First-principles data

Calculations on intermetallic LiPd2Al4 [R-3m, no. 166] with DFT-r2SCAN yield a cell volume V (hexagonal axes, Z = 3) of 321.3 Å³ and a volume per atom of 15.30 Å³.
With r2SCAN+rVV10, we obtain for TlIF6 [R-3, no. 148] a cell volume V (hexagonal axes) of 385.7 Å³, a number of atoms in the cell of 24 and a volume per atom of 16.07 Å³.
With DFT-HSE06, we obtain for zinc zirconium titanium nitride (Zn3Zr2TiN6) [C2/m, no. 12] a cell volume V of 259.9 Å³ and a number of atoms in the cell of 24.
With DFT-r2SCAN, we obtain for Ti2Be17 [R-3m] a cell volume V (hexagonal axes) of 499.3 Å³ and a number of formula units Z of 3.
With PBE+D3, we obtain for CrB-type calcium monosilicide a cell volume V (8 atoms) of 185.1 Å³.
With DFT-r2SCAN, we obtain for Cu (copper) [Fm-3m, no. 225] a cell volume V of 45.77 Å³, a number of atoms in the cell of 4 and a volume per atom of 11.44 Å³.
Calculations on SrPd2As2 [I4/mmm] with DFT-r2SCAN yield a cell volume V of 199.4 Å³ and a number of formula units Z of 2.
With DFT-PBEsol, we obtain for barium cadmium antimonide (BaCd2Sb2) [P-3m1, no. 164] a cell volume V of 158.1 Å³, a number of formula units Z of 1 and a volume per atom of 31.62 Å³.
With r2SCAN+rVV10, we obtain for CsRbH4P2 [Pm, no. 6] a cell volume V (8 atoms) of 191.2 Å³.
With DFT-r2SCAN, we obtain for Ta3Nb5AlGaGe2 [P1, no. 1] a cell volume V (12 atoms) of 203.7 Å³.
With CHGNet 0.3.0+D3(BJ) (machine-learned potential), we obtain for senarmontite (antimony trioxide) a cell volume V (80 atoms) of 1295 Å³.
With DFT-r2SCAN, we obtain for CaFe2O4-type CaV2O4 a cell volume V of 294.7 Å³ and a number of atoms in the cell of 28.